Computed values

Task: estimate the r²SCAN result for Ca$_{2}$Ag$_{4}$Zn$_{3}$Al intermetallic [P$\bar{4}$m2].
Answer: reflectance (450 nm) 76 %, reflectance (550 nm) 82 %, reflectance (633 nm) 84 % and reflectance (650 nm) 84 %

Task: estimate the r²SCAN result for Ta3WIr4 [Pmmm].
Answer: reflectance (450 nm) 56 %, reflectance (550 nm) 49 %, reflectance (633 nm) 45 % and reflectance (650 nm) 44 %

Q: What does r²SCAN give for CoGa$_{3}$ intermetallic [Pnma]?
A: The reflectance (450 nm) is 51 %, the reflectance (550 nm) is 49 %, the reflectance (633 nm) is 51 % and the reflectance (650 nm) is 51 %.

Task: estimate the r²SCAN result for ScCo2B6 [Immm].
Answer: reflectance (450 nm) 45 %, reflectance (550 nm) 47 %, reflectance (633 nm) 51 % and reflectance (650 nm) 51 %

Task: estimate the r2SCAN+rVV10 result for Ba$_{2}$Zn intermetallic [I4/mmm].
Answer: reflectance (450 nm) 42 %, reflectance (550 nm) 51 %, reflectance (633 nm) 60 % and reflectance (650 nm) 61 %

Task: estimate the r²SCAN result for LaCu$_{3}$Ga$_{2}$ intermetallic [P6$_{3}$/mmc].
Answer: reflectance (450 nm) 45 %, reflectance (550 nm) 58 %, reflectance (633 nm) 57 % and reflectance (650 nm) 57 %

Task: estimate the r²SCAN result for Pt5AlSn [P4/mmm].
Answer: reflectance (450 nm) 68 %, reflectance (550 nm) 60 %, reflectance (633 nm) 63 % and reflectance (650 nm) 63 %

Q: What does r²SCAN give for Yb3Ag2 [P4/mbm]?
A: The reflectance (450 nm) is 66 %, the reflectance (550 nm) is 69 %, the reflectance (633 nm) is 68 % and the reflectance (650 nm) is 69 %.

Task: estimate the r²SCAN result for VFe$_{4}$Rh intermetallic [Cmmm].
Answer: reflectance (450 nm) 60 %, reflectance (550 nm) 54 %, reflectance (633 nm) 54 % and reflectance (650 nm) 54 %

Q: What does r²SCAN give for Ba$_{2}$PdPt$_{3}$Ga$_{4}$ intermetallic [P$\bar{4}$m2]?
A: The reflectance (450 nm) is 45 %, the reflectance (550 nm) is 61 %, the reflectance (633 nm) is 62 % and the reflectance (650 nm) is 63 %.

Q: What does r²SCAN give for CuAg$_{8}$ intermetallic [P$\bar{3}$1m]?
A: The reflectance (450 nm) is 77 %, the reflectance (550 nm) is 91 %, the reflectance (633 nm) is 97 % and the reflectance (650 nm) is 97 %.

Task: estimate the r²SCAN result for FeRh3Ga2 [P-3m1].
Answer: reflectance (450 nm) 54 %, reflectance (550 nm) 52 %, reflectance (633 nm) 49 % and reflectance (650 nm) 48 %